Simulation summary

r2SCAN+U predicts that Sr3CaCoO6 (R-3c) has an average Bader charge of Sr of 1.58 e, an average Bader charge of Ca of 1.51 e, an average Bader charge of Co of 1.59 e and an average Bader charge of O of -1.31 e.
r2SCAN meta-GGA predicts that CaNiN2 (P4/mmm) has a density of 3.71 g/cc.